Computed values

| Crystal | Symmetry | Case | Theory | Remark | Result |
|---|---|---|---|---|---|
| PbNa2I4 | Cmmm, #65 | Vac_Na, in the growth that favours it most | r2SCAN+rVV10 with HSE06 band edges | further charges may be stable | formation energy E_f of the defect with charge -1 for a Fermi level at the top of the valence band 2.17 eV |
| BiAl2Sb | I-42d, #122 | Mg_Al, in the growth that favours it most | r2SCAN+rVV10 with HSE06 band edges | - | formation energy E_f of the defect with charge 0 for a Fermi level at the top of the valence band 0.91 eV; formation energy E_f of the defect with charge -1 for a Fermi level at the top of the valence band 0.94 eV |
| Ga2ZnGeN4 | I-42m, #121 | Vac_Zn, in equilibrium with the phases into which the crystal would decompose | r2SCAN with HSE06 band edges | - | formation energy E_f of the defect with charge +4 for a Fermi level at the top of the valence band 5.28 eV; formation energy E_f of the defect with charge +2 for a Fermi level at the top of the valence band 5.57 eV; formation energy E_f of the defect with charge -1 for a Fermi level at the top of the valence band 6.53 eV; formation energy E_f of the defect with charge -2 for a Fermi level at the top of the valence band 8.08 eV |
| pyrochlore Y2Ge2O7 | Fd-3m, #227 | Y_Ge, in the growth that favours it most | r2SCAN with HSE06 band edges | further charges may be stable | formation energy E_f of the defect with charge +1 for a Fermi level at the top of the valence band 3.47 eV; formation energy E_f of the defect with charge 0 for a Fermi level at the top of the valence band 3.14 eV; formation energy E_f of the defect with charge -1 for a Fermi level at the top of the valence band 4.42 eV |
| reidite (ZrSiO4) | I41/a | Cl on O's site, in the growth that favours it most | r2SCAN with HSE06 band edges | further charges may be stable | formation energy E_f of the defect with charge +1 for a Fermi level at the top of the valence band -1.29 eV; formation energy E_f of the defect with charge 0 for a Fermi level at the top of the valence band 3.67 eV |
| Ba2SrO3 | Immm | interstitial H, in the growth that favours it most | r2SCAN with HSE06 band edges | - | formation energy E_f of the defect with charge +1 for a Fermi level at the top of the valence band -1.16 eV; formation energy E_f of the defect with charge -1 for a Fermi level at the top of the valence band 4.40 eV |
| CdP2 | I4122 | Ge on P's site, in the growth that favours it most | r2SCAN with HSE06 band edges | further charges may be stable | formation energy E_f of the defect with charge +1 for a Fermi level at the top of the valence band 1.28 eV; formation energy E_f of the defect with charge 0 for a Fermi level at the top of the valence band 1.60 eV; formation energy E_f of the defect with charge -1 for a Fermi level at the top of the valence band 1.75 eV |
| UO3 | Pm-3m, #221 | Vac_U, in equilibrium with the phases into which the crystal would decompose | r2SCAN with HSE06 band edges | The perfect crystal gains by a distortion that a defect or a carrier set off in another calculation, so it is probably unstable at 0 K, and these numbers are for the undistorted form | formation energy E_f of the defect with charge +1 for a Fermi level at the top of the valence band 5.34 eV; formation energy E_f of the defect with charge -1 for a Fermi level at the top of the valence band 8.65 eV; formation energy E_f of the defect with charge -2 for a Fermi level at the top of the valence band 9.57 eV; formation energy E_f of the defect with charge -3 for a Fermi level at the top of the valence band 11.56 eV; formation energy E_f of the defect with charge -4 for a Fermi level at the top of the valence band 13.65 eV; formation energy E_f of the defect with charge -6 for a Fermi level at the top of the valence band 17.23 eV |
| Ba3V2O8 | R-3m | interstitial H, in the growth that favours it most | r2SCAN with HSE06 band edges | further charges may be stable | formation energy E_f of the defect with charge +1 for a Fermi level at the top of the valence band -2.22 eV; formation energy E_f of the defect with charge 0 for a Fermi level at the top of the valence band 1.87 eV; formation energy E_f of the defect with charge -1 for a Fermi level at the top of the valence band 6.35 eV |
| GeTa2O6 | Cc, #9 | Ta_Ge, in the growth that favours it most | r2SCAN with HSE06 band edges | - | formation energy E_f of the defect with charge +3 for a Fermi level at the top of the valence band -1.97 eV; formation energy E_f of the defect with charge +1 for a Fermi level at the top of the valence band 2.90 eV; formation energy E_f of the defect with charge 0 for a Fermi level at the top of the valence band 4.77 eV; formation energy E_f of the defect with charge -1 for a Fermi level at the top of the valence band 7.57 eV |
| MgSO4 | Cmcm | Li on Mg's site, in the growth that favours it most | r2SCAN with HSE06 band edges | further charges may be stable | formation energy E_f of the defect with charge +1 for a Fermi level at the top of the valence band 1.98 eV; formation energy E_f of the defect with charge 0 for a Fermi level at the top of the valence band 1.07 eV; formation energy E_f of the defect with charge -1 for a Fermi level at the top of the valence band 2.96 eV |
| Si2(CN2)N2 | Aea2 | Ru on C's site, in equilibrium with the phases into which the crystal would decompose | r2SCAN with HSE06 band edges | - | formation energy E_f of the defect with charge -4 for a Fermi level at the top of the valence band 22.61 eV |
| alpha-V2Mg2O7 | - | vanadium self-interstitial, in the growth that favours it most | r2SCAN with HSE06 band edges | - | formation energy E_f of the defect with charge -1 for a Fermi level at the top of the valence band 6.77 eV |
| Li7NbO6 | R3 | Cl on O's site, site 9b at 0.05 0.35 0.93, in the growth that favours it most | r2SCAN with HSE06 band edges | further charges may be stable; The perfect crystal gains by a distortion that a defect or a carrier set off in another calculation, so it is probably unstable at 0 K, and these numbers are for the undistorted form | formation energy E_f of the defect with charge 0 for a Fermi level at the top of the valence band 2.49 eV; formation energy E_f of the defect with charge -1 for a Fermi level at the top of the valence band 8.54 eV |
| Ba3IrC3N3 | P6_3/m, #176 | P_N, in the growth that favours it most | r2SCAN with HSE06 band edges | - | formation energy E_f of the defect with charge 0 for a Fermi level at the top of the valence band 1.84 eV; formation energy E_f of the defect with charge -1 for a Fermi level at the top of the valence band 3.02 eV; formation energy E_f of the defect with charge -2 for a Fermi level at the top of the valence band 4.82 eV |
| ordered Mg0.2Hg0.4Cd0.4Se | I-4m2, #119 | Vac_Cd, in the growth that favours it most | r2SCAN+rVV10 with HSE06 band edges | - | formation energy E_f of the defect with charge +2 for a Fermi level at the top of the valence band 1.29 eV; formation energy E_f of the defect with charge +1 for a Fermi level at the top of the valence band 2.20 eV; formation energy E_f of the defect with charge 0 for a Fermi level at the top of the valence band 2.16 eV; formation energy E_f of the defect with charge -1 for a Fermi level at the top of the valence band 2.30 eV; formation energy E_f of the defect with charge -2 for a Fermi level at the top of the valence band 2.77 eV |